| Formula | Functional | Remark | Result |
|---|---|---|---|
| InAs(111)A/hexagonal CdSe(0001)B | r2SCAN+rVV10 | - | work of interfacial separation 1.33 J/m^2; closest atomic contact across the interface 2.59 Å; potential step due to the interface dipole -0.04 eV |
| PrB6(111)/KMnF3(111) | r2SCAN+rVV10 | this method failed a lab check: work of separation | work of interfacial separation 1.22 J/m^2 |
| KLuS2(0001)/WSe2(0001) | r2SCAN+rVV10 | - | work of interfacial separation 0.281 J/m^2; closest atomic contact across the interface 3.27 Å; potential step due to the interface dipole -2.54 eV |
| S-terminated Ti2SC(0001) with a CuZn(110) overlayer | r2SCAN+rVV10 | - | work of separation (WoS) 1.66 J/m^2; W_adh (upper limit 2 × metal surface energy) 1.66 J/m^2; wetting angle θ 89 °; vertical distance across the interface 2.14 Å |
| NaW2O2Br6 (2L) | r2SCAN+rVV10 | - | interlayer separation energy 0.242 J/m^2; tangential stiffness 18.3 GPa/nm; van der Waals gap (nucleus to nucleus) 2.352 Å |
| cubic ZnS(110)/Sr2Si(100) | r2SCAN+rVV10 | - | work of interfacial separation 1.42 J/m^2; closest atomic contact across the interface 2.18 Å; potential step due to the interface dipole 2.31 eV |
| Im-3m Mo(110) on Pnma Ni2Si(101), fit 4 | r2SCAN+rVV10 | - | work of interfacial separation 4.63 J/m^2; closest atomic contact across the interface 2.44 Å; CPD -0.333 eV |
| GaAs(100)/Ba3In2O6(001) | r2SCAN+rVV10 | - | work of interfacial separation 1.00 J/m^2; closest atomic contact across the interface 1.90 Å; potential step due to the interface dipole 2.15 eV |